Computed values

Q: What does r²SCAN give for the Pt-In-Sn compound Pt6InSn in No. 123?
A: The principal component of the electric field gradient at the indium site is 0.38 ×10²¹ V/m², the quadrupole asymmetry parameter for indium is 0.00, the absolute value of eQV_zz/h at the indium nucleus is 7.16 MHz, the highest nuclear quadrupole resonance frequency of indium is 1.19 MHz, the principal component of the electric field gradient at the tin site is -0.26 ×10²¹ V/m² and the quadrupole asymmetry parameter for tin is 0.00.

Q: What does r2SCAN+rVV10 give for Rb2Hg2PdBr8 (rubidium mercury palladium bromide) in No. 12?
A: The principal component of the electric field gradient at the rubidium site is -2.20 ×10²¹ V/m², the quadrupole asymmetry parameter for rubidium is 0.27, the absolute value of eQV_zz/h at the rubidium nucleus is 7.11 MHz and the highest nuclear quadrupole resonance frequency of rubidium is 3.60 MHz.

Task: estimate the r2SCAN+U result for KCeCu2F8 in I422.
Answer: principal component of the electric field gradient at the potassium site 1.56 ×10²¹ V/m², quadrupole asymmetry parameter for potassium 0.03, absolute value of eQV_zz/h at the potassium nucleus 2.28 MHz, highest nuclear quadrupole resonance frequency of potassium 1.14 MHz, principal component of the electric field gradient at the copper site -12.0 ×10²¹ V/m² and quadrupole asymmetry parameter for copper 0.04

Task: estimate the r²SCAN result for La2Pt2Au3 in C2/m.
Answer: principal component of the electric field gradient at the lanthanum site 6.85 ×10²¹ V/m², quadrupole asymmetry parameter for lanthanum 0.70, absolute value of eQV_zz/h at the lanthanum nucleus 34.1 MHz and highest nuclear quadrupole resonance frequency of lanthanum 6.93 MHz